Calculated properties

DFT (r2SCAN) gives orthorhombic strontium titanium ruthenium oxide (Sr$_{4}$TiRuO$_{8}$) (Cmmm, No. 65) an energy above the convex hull of 0.0 meV/atom, a cohesion energy of 5.78 eV/atom and a crystallographic density D$_{x}$ of 5.42 g/cm3. r2SCAN+rVV10 predicts that trigonal barium calcium telluride (Ba$_{2}$CaTe$_{3}$) (P-3m1, No. 164) (600 K) has a phonon frequency at 50% of cumulative κ$_{lat}$ (grain size 100 nm) of 51 cm-1 and a phonon frequency at 90% of cumulative κ$_{lat}$ (grain size 100 nm) of 89 cm-1. r2SCAN+rVV10 predicts that C16H28N2O4 (P-1) has an elastic modulus c$_{11}$ of 15.1 GPa, an elastic modulus c$_{12}$ of 10.3 GPa, an elastic modulus c$_{13}$ of 10.0 GPa, an elastic modulus c$_{22}$ of 27.6 GPa, an elastic modulus c$_{23}$ of 6.6 GPa and an elastic modulus c$_{33}$ of 16.9 GPa. DFT (r2SCAN) gives Li2PbSiS4 (I-42m) a V$_{zz}$ at the Si nucleus of -0.029 ×10²¹ V/m², an EFG asymmetry parameter η at the Si site of 0.00, a V$_{zz}$ at the S nucleus of 9.54 ×10²¹ V/m², an EFG asymmetry parameter η at the S site of 0.69, a magnitude of e²qQ/h at the S site of 16.0 MHz and a frequency of the uppermost S NQR line of 8.61 MHz. DFT (r2SCAN) predicts that orthorhombic Y-Pd-Ag compound YPd$_{3}$Ag$_{2}$ (Cmmm, No. 65) has an Im ε$_{inter}$ at ħω = 0.5 eV of 34, an Im ε$_{inter}$ at ħω = 0.75 eV of 28, an Im ε$_{inter}$ at ħω = 1 eV of 12, an Im ε$_{inter}$ at ħω = 1.25 eV of 17, an Im ε$_{inter}$ at ħω = 1.5 eV of 22 and an Im ε$_{inter}$ at ħω = 2 eV of 15. DFT (r2SCAN) gives orthorhombic thallium copper zirconium sulfide (TlCuZrS$_{3}$) (Cmcm, No. 63) a nearest-neighbour Cu–S distance of 2.28 Å, a nearest-neighbour Zr–S distance of 2.59 Å and a nearest-neighbour Tl–S distance of 3.20 Å. DFT (r2SCAN) predicts that Zr3PdS (Cmcm) has a small-sphere absorption in water over the 400–700 nm range of 18 μm²/μm³ and a small-sphere absorption in water over the 700–1350 nm range of 4.5 μm²/μm³. r2SCAN+rVV10 gives BeSnSb2 (I-42d) a 1D u$_{rms}$(Be) at 298 K of 0.109 Å, a 1D u$_{rms}$(Sn) at 298 K of 0.101 Å and a 1D u$_{rms}$(Sb) at 298 K of 0.098 Å. r2SCAN+rVV10 predicts that Ca2RhGa (R3m) has an unscreened Drude plasma frequency ħω_p of 4.43 eV, a minimum unscreened plasma energy over polarizations of 4.05 eV, a ħω of the lowest plasmon of 7.80 eV, a LSPR quality factor −ε′/ε″ (λ = 633 nm) of 0.58, a solar absorptance α$_{s}$ (opaque) of 37 % and a luminous transmittance of a 10 nm thick film of 44 %. DFT (r2SCAN) gives rhombohedral sodium copper phosphide (Na$_{3}$Cu$_{3}$P$_{2}$) (R-3m, No. 166) a crystallographic density D$_{x}$ of 3.65 g/cm3, a ΔE vs. competing phases of -17 meV/atom and a cohesion energy of 3.12 eV/atom. r2SCAN+U predicts that Cs5CaNi4F15 (P63/mmc) has a calculated smallest direct band-gap energy E$_{g}$,dir of 5.21 eV. r2SCAN+U shifted to the HSE06 gap predicts that MnO2 (Fd-3m) has a long-wavelength index of refraction of 2.47, an ε$_{∞}$ of 6.12, a refractive index at 589 nm of 2.65, an Abbe number (ν$_{d}$) of 11, an E$_{onset}$ (direct absorption, α = 1/μm) of 3.32 eV and a calculated absorption edge offset above E$_{g}$ of 0.20 eV. Measurements on MnO2 (phase not stated) find a refractive index of 2.25 (at 589 nm). DFT (r2SCAN) predicts that monoclinic Rh-Pt-Ga compound Rh$_{3}$PtGa (C2/c, No. 15) has an ω$_{p}$ of 2.91 eV, a root-mean-square Fermi velocity of 2.09 ×10⁵ m/s, a λ × ρ$_{0}$ of 14.1 ×10⁻¹⁶ Ω m², a minimum unscreened plasma frequency of 2.63 eV, a ħω_p (max) of 3.26 eV and a ρλ product along the best axis of 11.3 ×10⁻¹⁶ Ω m². r2SCAN with HSE06's shift predicts that amorphous As40Ge29Te31 (remark: a learned potential made the glass; this method failed a lab check: Tauc gap, between like materials) has a calculated optical band gap (Tauc) of 0.523 eV. r2SCAN+U gives orthorhombic bismuth molybdenum fluoride (BiMo$_{2}$F$_{11}$) (Ibam, No. 72) an average atomic basin volume of bismuth from Bader analysis of 15.7 Å³, an average atomic basin volume of molybdenum from Bader analysis of 10.5 Å³ and an average atomic basin volume of fluorine from Bader analysis of 14.0 Å³. DFT (r2SCAN) gives hexagonal tantalum gallium aluminum boride (Ta$_{4}$GaAlB$_{2}$) (P-6m2, No. 187) a magnitude of e²qQ/h at the Al site of 14.9 MHz, a frequency of the uppermost Al NQR line of 4.48 MHz, a V$_{zz}$ at the B nucleus of 0.09 ×10²¹ V/m², an EFG asymmetry parameter η at the B site of 0.00, a magnitude of e²qQ/h at the B site of 0.093 MHz and a frequency of the uppermost B NQR line of 0.046 MHz.